First-principles data

Rh2NiGe [Fmmm, #69]
functional: r²SCAN + SOC
magnetization due to electron spin: 0.30 T
expt.: Rh2NiGe (phase not stated): saturation moment per atom 0.142 μB (5 K)

Co8Al [I4/mmm, #139]
functional: r²SCAN + SOC
magnetization due to electron spin: 1.61 T